Simulation summary

With HSE06+SOC, we obtain for holes in SrCuP in P63/mmc a S (900 K, doping 1e+18 cm⁻³) of 111 μV/K, a S (900 K, doping 1e+19 cm⁻³) of 186 μV/K and a S (900 K, doping 1e+20 cm⁻³) of 167 μV/K.
With r2SCAN+SOC, we obtain for electrons in the conduction band of P14Sr3 in #14 a S (900 K, doping 1e+18 cm⁻³) of -755 μV/K, a S (900 K, doping 1e+19 cm⁻³) of -557 μV/K, a S (900 K, doping 1e+20 cm⁻³) of -358 μV/K and a S (900 K, doping 1e+21 cm⁻³) of -162 μV/K.
With HSE06+SOC, we obtain for electrons in GaAlO3 in R32 a S (900 K, doping 1e+18 cm⁻³) of -497 μV/K, a S (900 K, doping 1e+19 cm⁻³) of -301 μV/K and a S (900 K, doping 1e+20 cm⁻³) of -127 μV/K.
Calculations on electrons in the conduction band of orthorhombic BF4Na with r2SCAN+SOC yield a S (900 K, doping 1e+18 cm⁻³) of -577 μV/K, a S (900 K, doping 1e+19 cm⁻³) of -380 μV/K and a S (900 K, doping 1e+20 cm⁻³) of -191 μV/K.